Calculated properties

Calculations on the Ba2Mg12Sn7(11-20) surface (P-3) (terminated by Sn over Mg, from the bulk band edges) with hybrid DFT (HSE06) yield a surface ionization energy of 3.0 eV. With DFT (r2SCAN), we obtain for Ba5Ta2O10 (Cmc21) a distance to the next valence band of 0.00 eV.